Calculated properties

We ran HSE06 hybrid DFT on tetragonal MoNiSi₂ (#129) and found that its volume of the conventional unit cell (Z = 2) is 102.3 Å³.

We ran MACE-MPA-0 (machine-learned potential) on CuAu-type In₀.₅Ga₀.₅As and found that its conventional cell volume is 107.1 Å³ and its number of atoms in the cell is 4.

When Co4Pt3Mn2 (C2/m) is calculated with PET-OMat-S (machine-learned potential), the unit-cell volume (18 atoms) is 237.4 Å³ and the volume per atom is 13.19 Å³.

We ran DFT (PBEsol) on B2 AgZn and found that its conventional cell volume (Z = 1) is 30.22 Å³.

We ran PET-MAD-S 1.6+D3(BJ) (machine-learned potential) on orthorhombic Hg₆SeSTe₄ (#21) and found that its volume of the unit cell is 774.4 Å³ and its number of atoms in the cell is 24.

We ran LC-ωPBE on triclinic CuAgCdGeS₃Se (#1) and found that its cell volume is 171.9 Å³ and its number of atoms in the cell is 8.

We ran r2SCAN meta-GGA on orthorhombic LiAlF₄ (#36) and found that its conventional cell volume (24 atoms) is 266.4 Å³.

When hexagonal CaNi₆Ge₄ (#187) is calculated with r2SCAN meta-GGA, the unit cell volume is 148.4 Å³ and the number of formula units Z is 1.

We ran r2SCAN meta-GGA on cubic Mg₂AuIn (#216) and found that its cell volume (16 atoms) is 311.5 Å³.

We ran DFT (PBEsol) on tetragonal RuRhAl₂ (#123) and found that its unit cell volume is 52.47 Å³ and its number of formula units Z is 1.

When Ni2In-type MnNiGe is calculated with r2SCAN meta-GGA, the volume of the conventional unit cell is 78.06 Å³, the number of formula units Z is 2 and the volume per atom is 13.01 Å³.

When triclinic CsZn₄Ga₅Te₃Se₉ (#1) is calculated with r²SCAN+rVV10, the unit-cell volume is 579.3 Å³ and the number of atoms in the cell is 22.

We ran HISS on cubic CuPb₂ (#225) and found that its conventional cell volume (12 atoms) is 301.5 Å³.

When Ag2In2Se3S (C2) is calculated with r²SCAN+rVV10, the cell volume is 422.9 Å³ and the number of formula units Z is 2.

We ran r2SCAN meta-GGA on trigonal SrBe₂WN₄ (#159) and found that its volume of the conventional unit cell is 212.6 Å³ and its number of atoms in the cell is 16.

When trigonal W₂CrSe₄Te₂ (#156) is calculated with DFT-LDA (remark: not the ground state; doubtful), the cell volume is 193.1 Å³ and the number of formula units Z is 1.

We ran r²SCAN+rVV10 on tetragonal LiLaOS (#129) and found that its cell volume is 139.2 Å³ and its number of atoms in the cell is 8.

When GeO2 (Fdd2) is calculated with r²SCAN+rVV10, the unit cell volume is 1100 Å³ and the number of formula units Z is 24.

We ran DFT (PBE) on hexagonal YZr₂Co₁₃C₂ (#191) and found that its unit-cell volume (Z = 1) is 217.6 Å³ and its volume per atom is 12.09 Å³.

We ran DFT (PBE) on orthorhombic SrInAl (#62) and found that its unit cell volume is 333.0 Å³ and its number of atoms in the cell is 12.

We ran HSE06 hybrid DFT on tetragonal Fr₂AsOF₅ (#107) and found that its cell volume V is 408.1 Å³, its number of atoms in the cell is 18 and its volume per atom is 22.67 Å³.

We ran PET-OMat-S (machine-learned potential) on Nb₆Co₇ mu phase and found that its unit cell volume (hexagonal axes, Z = 3) is 537.0 Å³.

We ran MACE-MPA-0 (machine-learned potential) on ScMn2Ge4 (I4/mmm) and found that its conventional cell volume is 227.9 Å³ and its number of atoms in the cell is 14.

When TiVO4 (Cmmm) is calculated with DFT (PBE), the unit cell volume (Z = 2) is 124.6 Å³.